DFT results

r2SCAN+rVV10 run on CaGeBi in Cmcm finished: Ge 4s PDOS per atom integrated over occupied states = 1.6, DOS-weighted average of E − EF over occupied Ge 4s states = -8.35 eV, Ge 4p PDOS per atom integrated over occupied states = 3.3, DOS-weighted average of E − EF over occupied Ge 4p states = -2.70 eV, Bi 6s PDOS per atom integrated over occupied states = 1.9, DOS-weighted average of E − EF over occupied Bi 6s states = -10.96 eV
r²SCAN run on VMnGa2 in P4/mmm finished: V 3d PDOS per atom integrated over occupied states = 4.0, DOS-weighted average of E − EF over occupied V 3d states = -1.72 eV, Mn 3d PDOS per atom integrated over occupied states = 5.7, DOS-weighted average of E − EF over occupied Mn 3d states = -2.46 eV, Ga 4s PDOS per atom integrated over occupied states = 1.1, DOS-weighted average of E − EF over occupied Ga 4s states = -7.44 eV
r²SCAN run on stannous tungstate (SnWO4) in Cmmm finished: O 2p PDOS per atom integrated over occupied states = 5.0, O 2p-band center vs. VBM (occupied states) = -6.15 eV
r²SCAN run on LaAu2As2 in I4/mmm finished: As 4s PDOS per atom integrated over occupied states = 1.7, DOS-weighted average of E − EF over occupied As 4s states = -11.19 eV, As 4p PDOS per atom integrated over occupied states = 3.7, DOS-weighted average of E − EF over occupied As 4p states = -3.75 eV